compound & symmetry & theory & atomisation energy per atom [eV per atom] \\
\hline
cubic perovskite potassium trifluorozincate & - & DFT (r2SCAN) & 3.81 \\
Na$_2$CdGe$_2$Se$_6$ & Cc & r²SCAN+rVV10 & 3.24 \\
AgPd(IO$_3$)$_3$ & P$\bar{1}$ & r²SCAN+rVV10 & 3.04 \\